{"formula": "iron cobalt phosphide (Fe3CoP4)", "sg": "Pm", "xc": "r2SCAN", "net magnetic moment [μB/formula unit]": 0.60}
{"formula": "AgInSe2", "sg": "R-3m", "xc": "r²SCAN+rVV10", "net magnetic moment [μB/formula unit]": 0.00}
{"formula": "lanthanum manganese oxide (La3Mn2O7)", "sg": "Cmcm", "xc": "r2SCAN", "remark": "another spin order may be lower", "net magnetic moment [μB/formula unit]": 9.0}
{"formula": "V2RuFe", "sg": "P4/mmm", "xc": "PBEsol", "net magnetic moment [μB/formula unit]": 1.23}
{"formula": "niobium selenide (Nb3Se4)", "sg": "P63/m", "xc": "r2SCAN", "net magnetic moment [μB/formula unit]": 0.00}
{"formula": "thallium niobium selenide (TlNb6Se8)", "sg": "P-3", "xc": "r2SCAN", "net magnetic moment [μB/formula unit]": 0.00}
{"formula": "Zr6WRe2", "sg": "Cmcm", "xc": "revTPSS", "net magnetic moment [μB/formula unit]": 0.00}
{"formula": "Cu15TaNb4S20", "sg": "P-42m", "xc": "r2SCAN", "net magnetic moment [μB/formula unit]": 0.00}